DFT results

1. Ba2LaAsO6 [Fm-3m]: DFT (PBEsol) static εr 25.5
2. MgBe2Zn2S5 [R3m], -3% biaxial strain in the (10-10) plane, other dimensions held: hybrid DFT (HSE06) calculated minimum direct energy gap 4.272 eV, E(ε) − E(0) 22.67 meV per atom, ⟨σ∥⟩ (tension positive) -6.466 GPa
3. ScRhZn4 [F-43m]: DFT (r2SCAN) electron band mass 1.44 m₀
4. Na2LiNbS4 [P-42m]: hybrid DFT (HSE06) electron band mass 1.74 m₀
5. orthorhombic GeSe(001)/rhombohedral GeSb2Te4(0001) stack: r2SCAN+rVV10 interface separation energy 0.258 J m-2, shortest distance across the interface 3.22 Å, interface dipole barrier 0.121 eV
6. PtHg4Cu3 [Pmmm]: DFT (r2SCAN) mean atomic volume 16.6 Å^3/atom
7. Ca3Au9Sn2 [Immm]: DFT (r2SCAN) mean Bader effective charge QB of Ca 1.49 e, mean Bader effective charge QB of Au -0.63 e, mean Bader effective charge QB of Sn 0.60 e
8. Sr3MnO5 [C2/c]: r2SCAN+U (remark: the magnetic order is undecided) net magnetic moment μ 0.11 μB/atom
9. Ce3Ni13B2 [P6/mmm]: DFT (r2SCAN) number of electrons in occupied 5d states per Ce atom 2.7, occupied Ce 5d band center relative to the Fermi level -3.10 eV, number of electrons in occupied 4f states per Ce atom 1.0, occupied Ce 4f band center relative to the Fermi level -1.22 eV, number of electrons in occupied 3d states per Ni atom 8.8, occupied Ni 3d band center relative to the Fermi level -2.13 eV
10. rock-salt lithium fluoride: hybrid DFT (HSE06) calculated lowest direct bandgap 11.52 eV [expt.: band gap 14.2 eV (bulk)]
11. TlPt2Se3 [P-3m1]: DFT (r2SCAN) κL along a at 300 K (BTE, r2SCAN) 3.94 W m-1 K-1, κ_lat,b (300 K, BTE, r2SCAN) 3.94 W m-1 K-1, c-axis κ_lat at 300 K from first-principles Boltzmann transport (r²SCAN) 0.41 W m-1 K-1, phonon mean free path at 50% cumulative lattice thermal conductivity at 300 K (BTE, r2SCAN) 34.3 nm, isotope-pure κph at T = 300 K, averaged over directions (BTE, r2SCAN) 2.87 W m-1 K-1, four-phonon scattering rate of heat-carrying phonons normalized to their total rate at 300 K (Boltzmann equation, r2SCAN functional) 12.0 %
12. VO2Te [C2/m]: r2SCAN+U real dielectric function ε1(633 nm) -7.2, ε″(633 nm) 6.7
13. CaYO(BO3) [Pnma]: DFT (r2SCAN) mean Bader effective charge QB of Ca 1.62 e, mean Bader effective charge QB of Y 2.23 e, mean Bader effective charge QB of B 2.40 e, mean Bader effective charge QB of O -1.56 e
14. rutile vanadium dioxide, [110] axis strained uniaxially by +1%: BEEF-vdW net magnetic moment μ 0.33 μB/atom
15. MgAg2Au2Ga [Pmc21]: DFT (r2SCAN) average Bader volume per Mg atom 5.9 Å³, average Bader volume per Ag atom 17.7 Å³, average Bader volume per Au atom 24.9 Å³, average Bader volume per Ga atom 14.4 Å³
16. TaW2B6 [R-3m]: DFT (r2SCAN) density ρ 12.72 g/cm³, average distance from each atom to its closest neighbor 1.945 Å, cell length a 5.294 Å, unit-cell parameter c 9.900 Å, average distance from Ta to its 12 nearest neighbors 2.426 Å, average distance from W to its 12 nearest neighbors 2.414 Å
17. Mo2SeS3 [P3m1], neutral V(Mo) defect: r2SCAN+rVV10 M_tot(with vacancy) − M_tot(pristine) 0.00 μ_B
18. cesium uranate [I4/mmm], p-type conduction: r2SCAN + SOC absolute Seebeck coefficient S(T = 300 K) at doping level N = 1e+18 cm⁻³ 544 μV/K, absolute Seebeck coefficient S(T = 300 K) at doping level N = 1e+19 cm⁻³ 347 μV/K, absolute Seebeck coefficient S(T = 300 K) at doping level N = 1e+20 cm⁻³ 165 μV/K, absolute Seebeck coefficient S(T = 300 K) at doping level N = 1e+21 cm⁻³ 57 μV/K
19. HgZnSe2 [I-42d], at a temperature of 300 K: r2SCAN+rVV10 lattice contribution to the thermal conductivity parallel to a 0.81 W m-1 K-1, κL along b 0.81 W m-1 K-1, κL,c 0.92 W m-1 K-1
20. YIr3B4 [P63/m]: DFT (r2SCAN) avg. Im ε_inter for λ from 800 to 2500 nm 15
21. A15 Nb3Au, +1.5% (111) biaxial strain: DFT (PBEsol) lowest optical phonon frequency at Γ (imaginary shown as negative) 79.44 cm⁻¹
22. AlCrWO6 [P-31c]: hybrid DFT (HSE06) calculated lowest direct bandgap 3.56 eV, calculated band gap with SOC 3.41 eV
23. GaAl2Sb3 [Cc], p-type conduction: HSE06 + SOC absolute Seebeck coefficient S(T = 600 K) at doping level N = 1e+18 cm⁻³ 513 μV/K, absolute Seebeck coefficient S(T = 600 K) at doping level N = 1e+19 cm⁻³ 317 μV/K, absolute Seebeck coefficient S(T = 600 K) at doping level N = 1e+20 cm⁻³ 144 μV/K, absolute Seebeck coefficient S(T = 600 K) at doping level N = 1e+21 cm⁻³ 53 μV/K
24. La3(TeO6)(BO3) [P63]: DFT (r2SCAN) formation energy per atom -2.97 eV per atom